Values from experiment

- Ti3Al (DO19, P63/mmc, Z = 2): volume of the unit cell (experimental) 133.2 Å³, or 16.65 Å³ per atom